Task: estimate the r²SCAN result for V4Sn2CN [P-3m1] (remark: The state that began with all its spins parallel has moments of quite other sizes, and lies 58 meV per spin above this order in r2SCAN, which is far less than in the model. So its spins don't follow the model, and none of these values can be relied on).
Answer: Néel temperature 574 K, mean-field ordering temperature 1150 K, Curie–Weiss temperature -542 K and spin wave (SW) bandwidth WSW 492 meV